Simulation summary

With SevenNet-0+D3(BJ) (machine-learned potential), we obtain for H3OBr in R3m, rhombohedral a conventional cell volume (hexagonal axes) of 205.2 Å³ and a number of formula units Z of 3.
With DFT-PBEsol, we obtain for Zr6C in P-31m, trigonal a conventional cell volume (Z = 1) of 143.1 Å³.